Computed values

When AlVO4 (#12) (temperature: 600) is calculated with DFT (r2SCAN), the phonon thermal conductivity κph in the direction where it is highest, from the Boltzmann equation with r2SCAN at 600 K is 9.32 W/m-K, the r2SCAN-BTE orientationally averaged lattice thermal conductivity at 600 K in the isotopically pure limit is 7.00 W/m-K, the proportion of heat-carrying phonon scattering due to four-phonon interactions in an r2SCAN BTE calculation at 600 K is 11 % and the thermal-conductivity-weighted median phonon mean free path at 600 K from r2SCAN BTE calculations is 19.5 nm.